{"compound": "CuGaSeS", "space_group": "I212121", "system": "600 K", "method": "r2SCAN", "ω at 50% κ_ph accumulation [1/cm]": 35, "ω at 90% κ_ph accumulation [1/cm]": 65}
{"compound": "Ga2AsSb(001) with a Pb overlayer", "method": "r2SCAN with HSE06 band edges", "remark": "this method failed a lab check: a barrier's change between two contacts on one III–V crystal; this method failed a lab check: a barrier's change between two nitrides or other such compounds on Si or Ge", "electron Schottky barrier [eV]": 0.29, "hole Schottky barrier [eV]": 0.12}
{"compound": "GaCrTeO6", "space_group": "P42nm", "method": "r2SCAN+U", "number of electrons in occupied 4s states per Ga atom": 0.5, "occupied Ga 4s band center relative to the valence band maximum [eV]": -6.94, "number of electrons in occupied 4p states per Ga atom": 0.7, "occupied Ga 4p band center relative to the valence band maximum [eV]": -4.97, "number of electrons in occupied 3d states per Cr atom": 4.0, "occupied Cr 3d band center relative to the valence band maximum [eV]": -2.15}
{"compound": "TlSe-type KInS2", "system": "300 K", "method": "r2SCAN", "ω at 50% κ_ph accumulation [1/cm]": 58, "ω at 90% κ_ph accumulation [1/cm]": 127}
{"compound": "Li3CmSb2", "space_group": "P-3m1", "method": "r2SCAN", "μ_Cm [μ_B]": 6.91, "magnetic moment on the antimony atom [μ_B]": -0.04}
{"compound": "In3SnS6", "space_group": "P21/m", "method": "r2SCAN+rVV10", "remark": "elastically unstable", "elastic constant C11 [GPa]": 87.0, "elastic constant C12 [GPa]": 33.4, "elastic constant C13 [GPa]": 39.9, "elastic constant C22 [GPa]": 135, "elastic constant C23 [GPa]": 39.8, "elastic constant C33 [GPa]": 73.4}
{"compound": "Gd2Sn2O7(110)/PbSe(110) heterostructure", "method": "r2SCAN+rVV10 with HSE06 band edges", "remark": "4f levels left out", "VBO (Gd2Sn2O7 relative to PbSe) [eV]": -2.52, "CBO (Gd2Sn2O7 relative to PbSe) [eV]": 1.72}
{"compound": "SrMg4Ge3", "space_group": "P4/mmm", "method": "HSE06", "formation energy [eV atom⁻¹]": -0.4}